Simulation summary

Task: estimate the RPA+ on r²SCAN's orbitals result for interstitial Sn (Sn_{i}) diffusion in Ga2O3 (β-phase, net charge +4) (remark: r2SCAN's barrier changed by +0.36 eV from the smaller supercell to the larger, so it may not be converged in the cell's size; In r2SCAN a form with the displaced host atom further from the guest, or the host further rearranged, lies up to 0.5 eV below the lowest compact form; this method missed its lab check).
Answer: activation energy for migration along [0 0 1] 1.12 eV